Zn₂PbO₄ (No. 65) | MACE-MPA-0 (machine-learned potential) | formation energy -1.30 eV/atom
NaLiPbGeCl₆ (No. 146) | rVV10 (remark: doubtful: it includes the strain energy of another functional's geometry) | formation energy -1.50 eV/atom
Ba₄Cu₈SnBiAs₆ (No. 121) | DFT-r2SCAN | formation energy -0.55 eV/atom
MgCdZn3O5 (R3m) | DFT-r2SCAN | formation energy -1.75 eV/atom
BaSc₆Zr₃C₆ (No. 12) | DFT-r2SCAN | formation energy -0.61 eV/atom
Li₂CaNb₂O₇ (No. 139) | SCAN | formation energy -2.84 eV/atom
C₁₄H₁₀O₂ (No. 2) | r2SCAN+rVV10 | formation energy -0.13 eV/atom
GeW₂O₆ (No. 139) | DFT-r2SCAN | formation energy -1.76 eV/atom
orthorhombic perovskite lead zirconium oxide (No. 55) | PBE0 | formation energy -2.56 eV/atom
LaTaTe₄ (No. 36) | MACE-MPA-0 (machine-learned potential) | formation energy -0.70 eV/atom
RbTlNbBr₆ (No. 15) | r2SCAN+rVV10 | formation energy -1.20 eV/atom
SnTeSe₃ (No. 186) | r2SCAN+rVV10 | formation energy -0.17 eV/atom
SrTaO₃ (No. 127) | DFT-r2SCAN | formation energy -3.12 eV/atom
RbSnSbTe₃ (No. 11) | r2SCAN+rVV10 | formation energy -0.50 eV/atom
Ca₂Au₃Ga₂ (No. 12) | DFT-r2SCAN | formation energy -0.63 eV/atom
Zn3As2 (P42/nmc) | HSE06+D3 | formation energy -0.17 eV/atom; vs experimental value: formation enthalpy = -136 kJ/mol, or -0.282 eV/atom